Simulation summary

Crystal & Space group & Method & Cell volume (hexagonal axes) [Å³] & Number of formula units Z \\
\hline
SrPb₂Al₃Ge₃H₃ & R3, #146 & PET-MAD-S 1.6 (machine-learned potential) & 716.5 & 3 \\